With PET-OMat-S (machine-learned potential), we obtain for HfBi$_3$ [Cmcm, #63] a cell volume V (16 atoms) of 456.9 Å³ and a volume per atom of 28.56 Å³.